- Ba8In8O19 (Cm, #8): r²SCAN max. principal κL (300 K, BTE, r2SCAN) 2.17 W/(m·K)
- Fr4S5U (I4, #79): r²SCAN shifted to the HSE06 gap with spin–orbit coupling theoretical absorption onset energy minus bandgap 0.10 eV, absorption threshold for vertical transitions at α = 10 μm⁻¹ 2.78 eV, direct-transition absorption coefficient α(589 nm) 3.3 per μm, photovoltaic efficiency limit of a 0.5 μm film from direct optical transitions 17.7 %
- LaYSb (P4/nmm): r²SCAN unit cell dimension a 4.618 Å, unit cell dimension c 8.846 Å, ρ 6.155 g/cm3, avg. NN distance rNN 3.303 Å, mean Sb–neighbor distance (9 nearest neighbors) 3.329 Å
- Pb2P2S6 (P21/c): r²SCAN+rVV10 r2SCAN phonon thermal conductivity in the a direction at 300 K from Boltzmann transport theory 0.61 W/(m·K), b-axis lattice thermal conductivity at 300 K from the Boltzmann transport equation with r2SCAN 0.59 W/(m·K), r2SCAN BTE lattice thermal conductivity along c at 300 K 0.69 W/(m·K), MFP below which phonons contribute 50% of κ_lat at 300 K (r²SCAN, BTE) 21.3 nm, direction-averaged phonon thermal conductivity of the isotopically pure crystal at 300 K from the Boltzmann transport equation with r2SCAN 0.62 W/(m·K), fractional four-phonon contribution to the inverse lifetime of heat-carrying phonons at 300 K from Boltzmann transport theory at the r2SCAN level 21.5 %